formula  space group  theory  result
In2NCl  R3m  PBE+D3(BJ)  cell volume (hexagonal axes, 12 atoms) 268.1 Å³; volume per atom 22.34 Å³
yttrium digermanate  C2/m  HSE  cell volume 309.8 Å³; number of atoms in the cell 22; volume per atom 14.08 Å³
Zr2Te4O11Br2  P-1  r2SCAN+rVV10  cell volume 662.0 Å³; number of atoms in the cell 38
YAgAu6  C2/m  r²SCAN  cell volume 298.6 Å³; number of atoms in the cell 16; volume per atom 18.66 Å³
HfIn2F8  C2/m  PET-MAD-S 1.6 (machine-learned potential)  cell volume (Z = 2) 377.3 Å³
ordered Cs0.5K0.5GeAs  P3m1  LAK  cell volume (6 atoms) 183.5 Å³; volume per atom 30.59 Å³
ZrSiC2  P63mc  WC  cell volume (Z = 2) 106.5 Å³; volume per atom 13.31 Å³
LaGeBi2  Pmma  optB86b-vdW  cell volume 241.8 Å³; number of atoms in the cell 8
YSn  P21/m  r²SCAN  cell volume 110.2 Å³; number of formula units Z 2
ordered Sc2Se2.5S0.5  C2/m  HSE  cell volume (20 atoms) 475.6 Å³
Pb2SnNbO6  P4/mmm  SevenNet-0 (machine-learned potential)  cell volume (10 atoms) 140.5 Å³; volume per atom 14.05 Å³
Au5Li  P-62m  r²SCAN  cell volume (6 atoms) 103.5 Å³
Cs2HgF4  I4/mmm  r²SCAN  cell volume (14 atoms) 313.2 Å³
Ni2AuAgIn4  P2/m  PET-OMat-S (machine-learned potential)  cell volume (Z = 1) 164.6 Å³
NaNbS2  P63/mmc  PW91  cell volume (Z = 2) 146.2 Å³
cubic Zr2C  Fd-3m  PET-OMat-S (machine-learned potential)  cell volume (Z = 16) 831.6 Å³; volume per atom 17.33 Å³